First-principles data

compound & symmetry & case & method & remark & result \\
\hline
HfSiO4 & I41/amd & Ta on Si's site & r2SCAN with HSE06 band edges & further charges may be stable & zero phonon line (hole capture at charge 0) 5.18 eV; relaxation energy (hole capture at charge 0) 1.30 eV; mean phonon energy (hole capture at charge 0) 70 meV; lower bound on the Huang Rhys factor (hole capture at charge 0) 18.5; classical barrier to nonradiative capture (hole capture at charge 0) 2.91 eV; emission peak if radiative (hole capture at charge 0) 3.89 eV \\
SiTeS & P2$_{1}$/c & at 300 K & r2SCAN+rVV10 & - & median speed (heat carriers along the worst direction) 1.2 km/s; median lifetime (heat carriers along the worst direction) 17 ps \\